{"compound": "FeSbAs", "space_group": "Pmn21", "method": "PBEsol", "wavenumber of the lowest-lying optical phonon at the Brillouin zone centre (negative if imaginary) [1/cm]": 95.04}
{"compound": "Cu3O4U", "space_group": "I4/mmm, no. 139", "method": "MACE-MPA-0 (machine-learned potential)", "remark": "doubtful: it relaxed to a cell whose proportions differ from the given one's by over 8%; without LO-TO splitting", "maximum zone-center phonon frequency (no LO-TO splitting) [1/cm]": 611}
{"compound": "Sm2Mo2C3", "space_group": "C2/m", "method": "r2SCAN", "ε2^inter(0.5 eV)": 38, "ε2^inter(0.75 eV)": 36, "ε2^inter(1 eV)": 24, "ε2^inter(1.25 eV)": 17, "ε2^inter(1.5 eV)": 16, "ε2^inter(2 eV)": 13}
{"compound": "BNdPt2", "space_group": "P6_222, no. 180", "method": "r2SCAN", "product of resistivity and electron mean free path along the least favourable axis [×10⁻¹⁶ Ω m²]": 52.0}
{"compound": "GeLi2S2Se2Sr", "space_group": "C2, no. 5", "system": "-2% biaxial strain in the (001) plane", "method": "r²SCAN+D3(BJ)", "mean electronic dielectric constant ε∞": 4.977, "polarization-averaged long-wavelength refractive index": 2.231}
{"compound": "BiCaO3", "space_group": "R3, no. 146", "method": "r2SCAN", "remark": "signs depend on the cell's orientation", "NLO coefficient d22 [pm/V]": 13.4, "NLO coefficient d33 [pm/V]": -7.79, "NLO coefficient d31 [pm/V]": 6.80, "NLO coefficient d11 [pm/V]": 4.49}
{"compound": "α-B2O3", "space_group": "P3_121, no. 152", "method": "HSE06", "computed Eg^dir [eV]": 8.71}
{"compound": "Ag3CsEr2Te5", "space_group": "Cmcm, no. 63", "method": "r²SCAN+rVV10", "u_rms(Er) along a at 298 K [Å]": 0.111, "rms vibrational amplitude of Er in the b direction at 298 K [Å]": 0.119, "Er c-axis RMS displacement at 298 K [Å]": 0.109, "u_rms(Te) along a at 298 K [Å]": 0.113, "rms vibrational amplitude of Te in the b direction at 298 K [Å]": 0.112, "Te c-axis RMS displacement at 298 K [Å]": 0.111}
{"compound": "OsSb2", "space_group": "Pnnm, no. 58", "system": "at 300 K", "method": "r2SCAN", "intragrain lattice thermal conductivity along a for a grain size of 100 nm [W m⁻¹ K⁻¹]": 13, "κL along b in a single 100 nm grain [W m⁻¹ K⁻¹]": 14, "phonon thermal conductivity in the c direction inside one 100 nm grain [W m⁻¹ K⁻¹]": 14}
{"compound": "Ho2InSe", "space_group": "Cmcm", "method": "r2SCAN", "E_form [eV per atom]": -1.31}
{"compound": "GeLi8O6", "space_group": "P6_3cm, no. 185", "method": "r2SCAN", "average frequency weighted by the Li partial VDOS [1/cm]": 445, "average frequency weighted by the Ge partial VDOS [1/cm]": 299, "average frequency weighted by the O partial VDOS [1/cm]": 426}
{"compound": "O6RhTl3", "space_group": "R-3, no. 148", "method": "r2SCAN", "Bader partial charge averaged over Tl sites [e]": 1.53, "Bader partial charge averaged over Rh sites [e]": 1.50, "Bader partial charge averaged over O sites [e]": -1.02}